First-principles data

With r2SCAN+SOC, we obtain for CrZn8 [I4/mmm] a spin part of the magnetisation of 0.33 T.
With r2SCAN+SOC, we obtain for NiRh2Pt5 [Fmmm] a spin part of the magnetisation of 0.51 T.
Calculations on Zr12Co5Bi [Immm] with r2SCAN+SOC yield a spin part of the magnetisation of 0.13 T.
Calculations on europium(II) thiocyanate [C2/c] with r2SCAN+SOC yield a spin part of the magnetisation of 0.63 T.
Calculations on Co2GaGe [P4/mmm] with r2SCAN+SOC yield a spin part of the magnetisation of 0.36 T.
Calculations on VFe4Ir [C2/m] with r2SCAN+SOC yield a spin part of the magnetisation of 1.48 T.
With r2SCAN+SOC, we obtain for Ta5VFe4 [P4/mmm] a spin part of the magnetisation of 0.20 T.
With r2SCAN+SOC, we obtain for HfMnRu2 [P4/mmm] a spin part of the magnetisation of 0.66 T.